First-principles data

Q: What does PBE give for LaCuZnP2 (P21/c)?
A: The net moment is 0.00 μB/formula unit.

Task: estimate the r2SCAN result for Y2MgRh2 (P4/mbm).
Answer: magnetic moment 0.00 μB/formula unit

Q: What does PBE give for MnNiP (Pnma) (remark: other calculations of this phase find no net moment)?
A: The total magnetization per formula unit is 2.19 Bohr magnetons.

Q: What does r2SCAN+rVV10 give for rhombohedral Cs<sub>2</sub>CuInBr<sub>6</sub> (R-3m)?
A: The magnetic moment per formula unit is 0.00 μB.

Task: estimate the r2SCAN+rVV10 result for CdIn2SnP4 (P-42m).
Answer: magnetic moment 0.00 μB/formula unit

Task: estimate the r2SCAN+rVV10 result for NaSrAuHgAs2 (P21/m).
Answer: net moment 0.00 μB/formula unit

Task: estimate the r2SCAN result for cubic Ba<sub>2</sub>P (Fm-3m).
Answer: total spin moment 0.00 μB per formula unit

Task: estimate the r2SCAN+D3(BJ) result for trigonal VSnPt<sub>2</sub>S<sub>8</sub> (P3m1) (remark: another spin order may be lower).
Answer: net magnetic moment 1.04 μB/formula unit

Task: estimate the r2SCAN result for monoclinic Sr<sub>2</sub>CeZrO<sub>6</sub> (P2<sub>1</sub>/c).
Answer: total spin moment per formula unit 0.00 μB

Task: estimate the r2SCAN result for trigonal HfGe<sub>2</sub>N<sub>4</sub> (P-3m1).
Answer: net magnetisation 0.00 μB per formula unit

Q: What does r2SCAN+rVV10 give for tetragonal NaZn<sub>2</sub>AlTe<sub>4</sub> (I-42m)?
A: The total magnetic moment is 0.00 μB per formula unit.

Q: What does r2SCAN give for orthorhombic ReFeB<sub>2</sub> (Amm2) (remark: another spin order may be lower)?
A: The magnetic moment is 2.24 μB/formula unit.

Q: What does r2SCAN+rVV10 give for tetragonal RbICl (I4/mmm)?
A: The net moment is 0.00 μB/formula unit.

Task: estimate the r2SCAN+U result for tetragonal CsFe<sub>2</sub>O<sub>4</sub> (I-4).
Answer: magnetic moment 1.00 μB/formula unit

Q: What does r2SCAN give for hexagonal Lu<sub>3</sub>YN<sub>4</sub> (P6<sub>3</sub>/mmc)?
A: The total spin moment is 0.00 μB per formula unit.

Q: What does r2SCAN+U+rVV10 give for monoclinic CuGa<sub>2</sub>(SeO<sub>3</sub>)<sub>4</sub> (P2<sub>1</sub>/c)?
A: The net moment per formula unit is 0.00 μB.

Task: estimate the r2SCAN result for rhombohedral BaPbLuTaO<sub>6</sub> (R3).
Answer: net magnetisation 0.00 μB per formula unit

Q: What does r2SCAN+rVV10 give for tetragonal GaAlAs<sub>2</sub> (P4<sub>1</sub>2<sub>1</sub>2)?
A: The net moment is 0.00 μB/formula unit.

Q: What does TM give for cubic LaMn<sub>3</sub>O<sub>4</sub> (Pm-3n) (remark: another spin order may be lower)?
A: The magnetic moment is 10.93 μB/formula unit.

Task: estimate the r2SCAN+rVV10 result for pyrite-type ruthenium disulphide.
Answer: net moment 0.00 μB/formula unit

Q: What does PBEsol give for L12 NiPt<sub>3</sub> (remark: doubtful; other calculations of this phase find no net moment)?
A: The magnetic moment is 1.27 μB per formula unit.

Q: What does PBEsol give for orthorhombic Fe<sub>3</sub>Ga<sub>2</sub>Ge<sub>4</sub> (Cmcm)?
A: The total spin moment is 0.31 μB/formula unit.

Task: estimate the LDA result for Co2Pt3Ni4 (C2/m).
Answer: magnetic moment per formula unit 7.21 μB

Q: What does optB88-vdW give for monoclinic MnNi<sub>5</sub> (P2/m)?
A: The net magnetisation is 5.92 μB per formula unit.

Task: estimate the HSE06 result for orthorhombic LaLuO<sub>3</sub> (lanthanum lutetium oxide) (Ibca).
Answer: magnetic moment per formula unit 0.00 μB

Q: What does HSEsol give for Sn2O3 (R-3)?
A: The magnetic moment is 0.00 μB/formula unit.

Task: estimate the PBE result for CaGaN (P4/nmm).
Answer: net moment per formula unit 0.00 μB

Task: estimate the r2SCAN result for hexagonal LaAl<sub>5</sub> (P6/mmm).
Answer: net magnetic moment 0.00 μB/formula unit

Task: estimate the HSE06 result for tetragonal MnCu<sub>8</sub> (I4/mmm) (remark: not the ground state).
Answer: total magnetic moment 4.50 μB/formula unit

Q: What does r2SCAN+rVV10 give for Sn2TeO7 (C2221)?
A: The net moment is 0.00 μB/formula unit.

Task: estimate the r2SCAN result for tetragonal NaMgAlF<sub>6</sub> (I-4).
Answer: magnetic moment 0.00 μB per formula unit

Task: estimate the LDA result for orthorhombic CaZnVO<sub>4</sub> (Imma) (remark: another spin order may be lower).
Answer: net moment per formula unit 1.00 μB